| crystal | symmetry | case | functional | remark | result |
|---|---|---|---|---|---|
| hexagonal Al7C3N3 | #186 | fluorine interstitial defect (F_i) | DFT (r2SCAN) | - | E_bind (single F interstitial) 3.55 eV; volume change on inserting one F atom 5.5 Å³; net spin moment change of the simulation cell after inserting one fluorine atom 0.00 μB |
| orthorhombic PbO2 | #62 | fluorine interstitial defect (F_i) | DFT (r2SCAN) | with one O atom pushed out of its site, with the framework broken | E_bind (single F interstitial) 1.45 eV |
| monoclinic Hf4Co2Cd5 | #10 | fluorine interstitial defect (F_i) | DFT (r2SCAN) | - | E_bind (single F interstitial) 3.58 eV; volume change on inserting one F atom 12.0 Å³; net spin moment change of the simulation cell after inserting one fluorine atom 0.00 μB |